DFT results

BiLa$_{3}$O$_{3}$ (C2/m, No. 12) | HSE06 with spin-orbit coupling | HSE06 direct–fundamental gap difference including SOC: 0.27 eV | spin–orbit lowering of the HSE06 gap E$_{g}$: 0.18 eV
LiAgRh$_{4}$ (Pmmm, No. 47), sheared by +3.6% between the [010] and [001] axes | DFT-HSE06 | softest optical mode frequency at q = 0 (negative if unstable): 74.75 cm^-1
Mg$_{3}$Se$_{2}$S (Cc, No. 9) | r²SCAN+rVV10 | C$_{46}$: -8.3 GPa
AlCuSeS(101) (I2$_{1}$2$_{1}$2$_{1}$, No. 24), Cu-terminated, with Se beneath, from the bulk band edges | DFT-r2SCAN | surface electron affinity (EA): 3.45 eV
RhFeZr$_{2}$ (P4/mmm, No. 123) | r²SCAN+SOC | Fe orbital moment for magnetization along the c axis: 0.028 μB | Rh orbital moment for magnetization along the c axis: -0.002 μB | m$_{L}$(Rh) with spins along the a direction: 0.007 μB
Sn$_{2}$Rh$_{3}$Hf$_{2}$ (R3m, No. 160) | DFT-r2SCAN | B$_{0}$: 170 GPa
Sn$_{2}$Pt$_{5}$Y (Immm, No. 71) | DFT-r2SCAN | principal EFG component V$_{zz}$ at the Y site: 7.85 ×10²¹ V/m² | Y quadrupolar asymmetry parameter η$_{Q}$: 0.70 | principal EFG component V$_{zz}$ at the Sn site: -20.6 ×10²¹ V/m² | Sn quadrupolar asymmetry parameter η$_{Q}$: 0.03
Al$_{3}$ZnAg$_{2}$ (P4/mmm, No. 123) | DFT-r2SCAN | avg. Bader charge (Ag): -0.70 e | avg. Bader charge (Zn): -0.37 e | avg. Bader charge (Al): 0.59 e
SrGeO$_{4}$H$_{2}$ (I-42d, No. 122) | DFT-r2SCAN | maximum electronic contribution to the Pockels coefficient: 0.31 pm/V
dhcp Sm | DFT-r2SCAN | mass per unit volume: 7.38 g/cm^3; vs experimental value: Sm (rhombohedral, R-3m): density 7.536 g/cm³
OsYPO (P4/nmm, No. 129) | DFT-HSE06 | calculated fundamental gap including spin–orbit effects: 0.00 eV
Ti$_{4}$ZnC$_{2}$Bi (P-6m2, No. 187) | DFT-r2SCAN | N_3d(E$_{F}$) of Ti in states/(eV·Ti atom): 0.83 | N_3d(E$_{F}$) of Zn in states/(eV·Zn atom): 0.015 | N_2p(E$_{F}$) of C in states/(eV·C atom): 0.066 | N_6s(E$_{F}$) of Bi in states/(eV·Bi atom): 0.047 | N_6p(E$_{F}$) of Bi in states/(eV·Bi atom): 0.34